Calculated properties

Q: What does DFT (r2SCAN) give for CsRb$_{2}$(BH$_{4}$)$_{3}$ (Imm2)?
A: The formation enthalpy is -0.44 eV atom⁻¹.